DFT results

| compound | space group | system | theory | remark | result |
|---|---|---|---|---|---|
| AlB<sub>2</sub>N<sub>2</sub>P | P3m1 | +1.5% (0001) biaxial strain, out-of-plane dimension fixed | DFT-r2SCAN | - | E<sub>strain</sub> 6.297 meV/atom; average of the two in-plane principal stresses (tension taken as positive) 7.167 GPa |
| In<sub>7</sub>P<sub>6</sub>As | Imm2 | -1.5% axial strain in the [001] direction | PET-OMat-S (machine-learned potential) | - | E<sub>strain</sub> 0.963 meV/atom; uniaxial stress σ (positive in tension) -0.758 GPa |
| zinc-blende GaP | F-43m | +2.4% (001) biaxial strain, out-of-plane dimension fixed | PET-OMAD-S (machine-learned potential) | - | E<sub>strain</sub> 12.10 meV/atom; average of the two in-plane principal stresses (tension taken as positive) 3.836 GPa |
| AuIn2 | Fm-3m | -3% biaxial strain in the (001) plane, other dimensions held | DFT-r2SCAN | doubtful | E<sub>strain</sub> 22.19 meV/atom |
| ScAuGe | P6<sub>3</sub>mc | ε<sub>biax</sub> = -3% in the (0001) plane | PET-OMat-S (machine-learned potential) | - | E<sub>strain</sub> 28.10 meV/atom; average of the two in-plane principal stresses (tension taken as positive) -8.193 GPa |
| α-GaN | - | ε<sub>biax</sub> = -2.25% in the (0001) plane | DFT-PBEsol | - | E<sub>strain</sub> 16.33 meV/atom; average of the two in-plane principal stresses (tension taken as positive) -10.46 GPa |
| fluorite CdF<sub>2</sub> | - | -2% axial strain in the [001] direction | DFT-PBEsol | - | E<sub>strain</sub> 2.627 meV/atom; uniaxial stress σ (positive in tension) -2.932 GPa |
| 3C-SiC | F-43m | +4.5% biaxial strain in the (110) plane | EDIP (force field) | - | E<sub>strain</sub> 60.73 meV/atom; average of the two in-plane principal stresses (tension taken as positive) 19.42 GPa |
| zinc-blende ZnO | - | ε<sub>biax</sub> = +2.4% in the (001) plane | DFT-PBEsol | - | E<sub>strain</sub> 3.795 meV/atom; average of the two in-plane principal stresses (tension taken as positive) 2.133 GPa |
| cubic ZnSe | - | -2% axial strain in the [111] direction | Stillinger-Weber (force field) | - | E<sub>strain</sub> 2.185 meV/atom; uniaxial stress σ (positive in tension) -1.521 GPa |
| ordered Sc<sub>0.5</sub>Ga<sub>0.5</sub>N | R-3m | ε<sub>biax</sub> = +2% in the (0001) plane | DFT-PBE | - | E<sub>strain</sub> 11.91 meV/atom; average of the two in-plane principal stresses (tension taken as positive) 8.846 GPa |
| chalcopyrite CuGaSe2 | I-42d | +1.2% biaxial strain in the (001) plane | DFT-r2SCAN | - | E<sub>strain</sub> 1.598 meV/atom; average of the two in-plane principal stresses (tension taken as positive) 1.016 GPa |
| ordered Mg<sub>0.5</sub>Zn<sub>0.5</sub>Se | P6<sub>3</sub>mc | ε<sub>biax</sub> = +1.2% in the (0001) plane | DFT-PBE | - | E<sub>strain</sub> 1.987 meV/atom; average of the two in-plane principal stresses (tension taken as positive) 1.078 GPa |
| tetragonal Pt<sub>2</sub>Si | - | ε<sub>biax</sub> = +1% in the (001) plane | MACE-MPA-0 (machine-learned potential) | doubtful | E<sub>strain</sub> 1.980 meV/atom; average of the two in-plane principal stresses (tension taken as positive) 2.065 GPa |
| galena (PbS) | Fm-3m | +3% (001) biaxial strain, out-of-plane dimension fixed | DFT-r2SCAN | - | E<sub>strain</sub> 20.50 meV/atom; average of the two in-plane principal stresses (tension taken as positive) 3.831 GPa |
| LaLuO<sub>3</sub> | P3m1 | ε<sub>biax</sub> = +1% in the (0001) plane | WC | - | E<sub>strain</sub> 2.252 meV/atom; average of the two in-plane principal stresses (tension taken as positive) 2.619 GPa |
| Mg<sub>3</sub>NF<sub>3</sub> | Pm-3m | ε<sub>biax</sub> = -1.2% in the (111) plane | DFT-PBE | - | E<sub>strain</sub> 2.466 meV/atom; average of the two in-plane principal stresses (tension taken as positive) -2.889 GPa |
| ordered CuGa<sub>0.5</sub>Al<sub>0.5</sub>O<sub>2</sub> | P-3m1 | +2% uniaxial deformation along [0001], cell otherwise fixed | PET-MAD-S 1.6+D3(BJ) (machine-learned potential) | - | E<sub>strain</sub> 6.949 meV/atom; uniaxial stress σ (positive in tension) 10.59 GPa |
| zinc-blende InP | - | -1.5% uniaxial deformation along [111], cell otherwise fixed | PET-MAD-S 1.6 (machine-learned potential) | - | E<sub>strain</sub> 2.122 meV/atom; uniaxial stress σ (positive in tension) -1.796 GPa |
| BiSi<sub>3</sub> | Im-3m | +2% (001) biaxial strain, out-of-plane dimension fixed | SevenNet-0 (machine-learned potential) | - | E<sub>strain</sub> 9.690 meV/atom; average of the two in-plane principal stresses (tension taken as positive) 3.608 GPa |
| In4PAs3 | Pmm2 | +1.2% biaxial strain in the (001) plane | vdW-DF-cx | - | E<sub>strain</sub> 1.660 meV/atom; average of the two in-plane principal stresses (tension taken as positive) 0.786 GPa |
| antifluorite Li<sub>2</sub>S | - | -3% axial strain in the [111] direction | PET-OMAD-S (machine-learned potential) | - | E<sub>strain</sub> 3.377 meV/atom; uniaxial stress σ (positive in tension) -2.451 GPa |
| delta-WC | - | +1.2% axial strain in the [0001] direction | MACE-MPA-0 (machine-learned potential) | - | E<sub>strain</sub> 3.553 meV/atom; uniaxial stress σ (positive in tension) 9.353 GPa |
| In4P3N | P-43m | +1.6% biaxial strain in the (001) plane | GFN1-xTB (tight binding) | - | E<sub>strain</sub> 3.085 meV/atom; average of the two in-plane principal stresses (tension taken as positive) 1.268 GPa |
| rhombohedral Sb | R-3m | ε<sub>biax</sub> = +2% in the (0001) plane | SevenNet-0 (machine-learned potential) | - | E<sub>strain</sub> 4.420 meV/atom; average of the two in-plane principal stresses (tension taken as positive) 1.054 GPa |
| α-Ge | - | ε<sub>biax</sub> = -1.5% in the (001) plane | MACE-MPA-0 (machine-learned potential) | - | E<sub>strain</sub> 3.904 meV/atom; average of the two in-plane principal stresses (tension taken as positive) -1.794 GPa |
| GaBP<sub>2</sub> | P-4m2 | ε<sub>biax</sub> = -3% in the (001) plane | DFT-r2SCAN | - | E<sub>strain</sub> 21.93 meV/atom; average of the two in-plane principal stresses (tension taken as positive) -7.779 GPa |
| SrGaSiH | P3m1 | ε<sub>biax</sub> = -1% in the (0001) plane | r²SCAN+D3(BJ) | - | E<sub>strain</sub> 2.471 meV/atom; average of the two in-plane principal stresses (tension taken as positive) -1.919 GPa |
| 2H-SnS<sub>2</sub> | - | ε<sub>biax</sub> = +1% in the (0001) plane | SevenNet-l3i5+D3(BJ) (machine-learned potential) | - | E<sub>strain</sub> 1.972 meV/atom; average of the two in-plane principal stresses (tension taken as positive) 1.370 GPa |
| L10 AuCu | P4/mmm | ε<sub>biax</sub> = +1% in the (001) plane | EAM (force field) | - | E<sub>strain</sub> 0.444 meV/atom; average of the two in-plane principal stresses (tension taken as positive) 0.458 GPa |
| TiSn<sub>2</sub>S<sub>2</sub>Se<sub>4</sub> | P3m1 | -2% axial strain in the [11-20] direction | CHGNet 0.3.0+D3(BJ) (machine-learned potential) | - | E<sub>strain</sub> 1.095 meV/atom; uniaxial stress σ (positive in tension) -0.752 GPa |
| dhcp Ag | - | ε<sub>biax</sub> = -1.5% in the (0001) plane | EAM (force field) | - | E<sub>strain</sub> 4.854 meV/atom; average of the two in-plane principal stresses (tension taken as positive) -3.166 GPa |